DFT results

Task: estimate the PET-OMat-S (machine-learned potential) result for CuPt-ordered Ga2AsSb [R3m].
Answer: unit cell volume (hexagonal axes, 12 atoms) 322.9 Å³

Task: estimate the MACE-MPA-0 (machine-learned potential) result for La8As5S3 [R-3m].
Answer: unit cell volume (hexagonal axes) 1345 Å³ and number of formula units Z 3

Task: estimate the r2SCAN result for Li47MoO23N [Pm].
Answer: unit cell volume 567.4 Å³ and number of formula units Z 1

Q: What does optB86b-vdW give for As2TeSe2 [R-3m]?
A: The unit cell volume (hexagonal axes, 15 atoms) is 368.0 Å³.